Task: estimate the r²SCAN result for Ag1 Ba1 La1 Se3 in Cmcm.
Answer: density 5.88 g/cm³, energy above competing phases -30 meV/atom and cohesive energy 4.60 eV/atom

Q: What does GGA-PBE give for O3 Re1 in Cmcm?
A: The density is 6.66 g/cm³, the energy above competing phases is 192 meV/atom, the cohesive energy is 5.78 eV/atom and the states at Fermi level is 0.39 per eV per atom.
When O3 Re1 (Pm-3m) is measured, the density is 7.43 g/cm³.

Q: What does GGA-PBEsol give for Li2Si2O5 in Ccc2?
A: The density is 2.43 g/cm³.
When Li2Si2O5 (Ccc2) is measured, the density is 2.454 g/cm³ (orthorhombic).

Q: What does r²SCAN give for NaTl4 in Immm?
A: The density is 9.49 g/cm³, the energy above competing phases is 21 meV/atom, the cohesive energy is 1.94 eV/atom and the states at Fermi level is 0.45 per eV per atom.

Q: What does r²SCAN give for B1 Ni2 Rh1 in Cmcm?
A: The density is 9.54 g/cm³, the energy above competing phases is 16 meV/atom, the cohesive energy is 5.46 eV/atom and the states at Fermi level is 0.84 per eV per atom.

Task: estimate the r²SCAN result for MgAgAs-type TiPtGe.
Answer: density 9.97 g/cm³, energy above competing phases -232 meV/atom and cohesive energy 5.72 eV/atom

Q: What does r²SCAN give for UPt2Ge2 in P4/nmm?
A: The density is 13.67 g/cm³, the energy above competing phases is -46 meV/atom, the cohesive energy is 5.67 eV/atom and the states at Fermi level is 0.46 per eV per atom.

Q: What does r2SCAN+rVV10 give for Bi1 Br5 Ca4 in Cmmm?
A: The density is 3.88 g/cm³, the energy above competing phases is 50 meV/atom and the cohesive energy is 3.84 eV/atom.

Task: estimate the GGA-PBEsol result for Li1 Na1 S1 in Imm2.
Answer: density 1.769 g/cm³, mean distance to the nearest neighbour 2.663 Å, mean distance from Li to its 4 nearest neighbours 2.664 Å and mean distance from Na to its 4 nearest neighbours 2.664 Å

Task: estimate the r2SCAN+U result for Pr8Mn7O24 in P-1.
Answer: density 6.76 g/cm³ and states at Fermi level 0.068 per eV per atom

Task: estimate the r²SCAN result for Al1 Ru1 Ti2 in Fm3̄m.
Answer: density 6.13 g/cm³, cohesive energy 5.30 eV/atom and states at Fermi level 0.894 per eV per atom

Task: estimate the GGA-PBEsol result for C1 N1 Ti2 in R3̄m.
Answer: density 5.272 g/cm³, mean distance to the nearest neighbour 2.123 Å, lattice constant a 3.002 Å, lattice constant c 14.74 Å and mean distance from the Ti site to its 6 nearest neighbours 2.124 Å

Q: What does r2SCAN+rVV10 give for PbGeS2 in P-1?
A: The density is 6.00 g/cm³ and the cohesive energy is 3.79 eV/atom.

Task: estimate the GGA-PBE result for B4 Ir4 K1 in P4₂/n.
Answer: density 11.99 g/cm³, energy above competing phases -44 meV/atom, cohesive energy 6.37 eV/atom and states at Fermi level 0.36 per eV per atom

Task: estimate the r²SCAN result for GdMgCu4 in F-43m.
Answer: density 7.78 g/cm³, energy above competing phases -35 meV/atom, cohesive energy 3.75 eV/atom and states at Fermi level 0.44 per eV per atom

Q: What does r2SCAN+rVV10 give for Ni1 Sb4 Y2 in P4̄m2?
A: The density is 6.97 g/cm³, the energy above competing phases is 33 meV/atom, the cohesive energy is 4.40 eV/atom and the states at Fermi level is 0.41 per eV per atom.

Task: estimate the r2SCAN+rVV10 result for Cl3 Ge1 K1 in R3̄.
Answer: density 2.42 g/cm³ and cohesive energy 3.26 eV/atom

Q: What does GGA-PBE give for E-phase TiNiSi?
A: The density is 5.64 g/cm³, the energy above competing phases is -83 meV/atom, the cohesive energy is 5.72 eV/atom and the states at Fermi level is 0.15 per eV per atom.

Task: estimate the GGA-PBE result for Cu1 O4 V2 in Fd3̄m.
Answer: density 5.20 g/cm³, energy above competing phases 167 meV/atom, cohesive energy 5.69 eV/atom and states at Fermi level 0.75 per eV per atom

Task: estimate the r²SCAN result for Br3 Cu2 Tl1 in Cmcm.
Answer: density 5.80 g/cm³ and cohesive energy 2.87 eV/atom

Q: What does r²SCAN give for Mn1 Nb1 O6 Sr2 in I4/mmm?
A: The density is 5.55 g/cm³ and the cohesive energy is 5.99 eV/atom.

Task: estimate the r²SCAN result for Al1 Fe1 in I4/mmm.
Answer: density 5.35 g/cm³, cohesive energy 4.30 eV/atom and states at Fermi level 0.35 per eV per atom
In the lab, Al1 Fe1 (B2, Pm-3m) shows a density of 5.5 g/cm³.

Q: What does r2SCAN+rVV10 give for CsAuCl3 in P4/mbm?
A: The density is 5.04 g/cm³, the energy above competing phases is 7 meV/atom, the cohesive energy is 2.99 eV/atom and the states at Fermi level is 0.10 per eV per atom.

Q: What does r2SCAN+rVV10 give for P3 Se1 Zr2 in P4mm?
A: The density is 5.59 g/cm³, the energy above competing phases is 30 meV/atom, the cohesive energy is 5.42 eV/atom and the states at Fermi level is 0.18 per eV per atom.